r2SCAN+rVV10 run on orthorhombic CaAgPaS4 (Imma, no. 74) finished: distance to the next valence band = 0.00 eV
r2SCAN meta-GGA run on rhombohedral CsIrS2 (R-3m, no. 166) finished: distance to the next valence band = 0.56 eV
r2SCAN+rVV10 run on monoclinic CaPb2SnCl8 (P2/m, no. 10) finished: distance to the next valence band = 0.92 eV
r2SCAN meta-GGA run on cotunnite SrF2 finished: distance to the next valence band = 0.00 eV
r2SCAN+rVV10 run on CsNbSe3 (Cmc21) finished: distance to the next valence band = 0.62 eV
r2SCAN meta-GGA run on laurionite-type Sr(OH)I finished: distance to the next valence band = 0.00 eV
r2SCAN+rVV10 run on tetragonal BaSbSe2F (P4/nmm, no. 129) finished: distance to the next valence band = 0.07 eV
r2SCAN+rVV10 run on triclinic C21H28Cl6O3 (P1, no. 1) finished: distance to the next valence band = 0.71 eV